crystal  space group  functional  result
Mg2Ir2Si  P4/mbm  PBEsol  volume of the unit cell (10 atoms) 161.5 Å³
rhombohedral Y8C3OSe3  R-3m, No. 166  r²SCAN  cell volume V (hexagonal axes, 45 atoms) 926.1 Å³; volume per atom 20.58 Å³
hexagonal Ta2BP  P6_3/mmc, No. 194  PET-OMAD-S (machine-learned potential)  unit cell volume (8 atoms) 110.2 Å³
CaTiO3  Amm2  PBE  unit cell volume 119.8 Å³; number of formula units Z 2
cubic HfS2  Fd-3m, No. 227  PBEsol  unit cell volume 1066 Å³; number of formula units Z 16
cubic TaHf3C4  Pm-3m, No. 221  PET-OMAD-S (machine-learned potential)  unit cell volume 94.79 Å³; number of atoms in the cell 8; volume per atom 11.85 Å³
tetragonal Ga4Ni2Y  I4/mmm, No. 139  r2SCAN+rVV10  unit cell volume 209.8 Å³; number of atoms in the cell 14
orthorhombic PbSn2S2Se  Cmcm, No. 63  PBE  unit cell volume (Z = 4) 637.5 Å³; volume per atom 26.56 Å³